DFT results

YMg14Ga [P-6m2]; DFT-r2SCAN; energy of formation: -0.01 eV/atom